First-principles data

Cu3Ge [Cmmm, #65], compare: elements by DFT-LDA → LDA equilibrium volume 12.47 Å3/atom, E_f (LDA) 0.073 eV per atom
MgAg4 [I4/m, #87], compare: elements by DFT-LDA → LDA equilibrium volume 16.23 Å3/atom, E_f (LDA) -0.155 eV per atom